Computed values

At the r2SCAN level, the (0 1 0) surface of Be2Se3Zn [#9] (terminated by ZnBeSe over Se, from the bulk band edges) shows a surface IP of 6.0 eV.
At the r2SCAN level, the (1 0 -1) surface of Bi2O7Y2 [#4] (terminated by O over Bi, from the bulk band edges) shows a surface IP of 5.3 eV.